r2SCAN run on tetragonal Pd2Si(213) surface (space group I4/mmm) finished: surface energy γ = 1.23 J m⁻²
r2SCAN run on triclinic O7P2Zn2 (space group P-1) finished: elastic constant C44 = 66.6 GPa, elastic constant C55 = 52.7 GPa, elastic constant C66 = 81.0 GPa, elastic constant C14 = -3.6 GPa, elastic constant C15 = 30.8 GPa, elastic constant C16 = 14.1 GPa
r²SCAN+U run on AgNiPdF6 (space group P42nm) finished: atomic volume = 13.2 A^3/atom
DSH run on tetragonal BaCa3Te4 (space group P4/mmm), under 2 GPa finished: computed lowest direct bandgap = 2.529 eV